Calculated properties

According to r2SCAN, orthorhombic rhodium copper silicide (RhCuSi) (#62) has a unit-cell volume of 149.0 Å³ and a number of formula units Z of 4. At the r2SCAN+rVV10 level, monoclinic erbium scandium sulfide (Er₃ScS₆) (#11) shows a volume of the conventional unit cell of 427.4 Å³ and a number of atoms in the cell of 20. At the r2SCAN level, SrN4 (I4/mmm) shows a unit-cell volume of 155.8 Å³, a number of formula units Z of 2 and a volume per atom of 15.58 Å³. At the r2SCAN level, Sc4PBi3 (Cmmm) shows a unit cell volume of 399.2 Å³ and a number of formula units Z of 2. According to SevenNet-l3i5 (machine-learned potential), tetragonal lead tin hafnium oxide (Pb₂SnHf₃O₉) (#123) has a volume of the conventional unit cell of 214.7 Å³ and a number of atoms in the cell of 15. According to PBE, NaCl-type stannous telluride has a volume of the conventional unit cell (8 atoms) of 263.0 Å³. According to r2SCAN, orthorhombic ordered RbTa₀.₅Nb₀.₅S₃ (#44) (remark: doubtful: the cells may differ in a second way, such as a distortion that only some of them made, so their differences needn't come from the stated change) has a unit cell volume (20 atoms) of 549.1 Å³ and a volume per atom of 27.45 Å³. At the HSE06 level, orthorhombic Li₂HfSe₂S (#71) shows a unit cell volume of 234.1 Å³ and a number of formula units Z of 2. According to PBEsol, tetragonal Ti₃NbPt₂ intermetallic (#123) has a conventional cell volume of 94.41 Å³, a number of atoms in the cell of 6 and a volume per atom of 15.73 Å³. At the r2SCAN+rVV10 level, monoclinic PbSn₂GeTe₄ (#10) shows a volume of the unit cell (Z = 1) of 248.1 Å³. According to rev-vdW-DF2, tetragonal zirconium germanide (Zr₂Ge) (#129) has a unit cell volume of 119.5 Å³ and a number of atoms in the cell of 6. At the PBEsol level, monoclinic sodium antimonide (NaSb) (#14) shows a unit cell volume (Z = 8) of 465.9 Å³. At the r2SCAN level, SrPdAg4 (P-6m2) shows a conventional cell volume of 124.9 Å³ and a number of formula units Z of 1. At the HSE06 level, orthorhombic ordered Sc₀.₅In₀.₅ZrN₂ (#65) shows a unit cell volume (16 atoms) of 190.5 Å³. At the PBE level, tetragonal ScAu₂ intermetallic (#139) shows a unit-cell volume of 112.2 Å³ and a number of formula units Z of 2. According to PET-OMAD-S (machine-learned potential), Rb2NiF6 (Fm-3m) has a cell volume (Z = 4) of 599.5 Å³.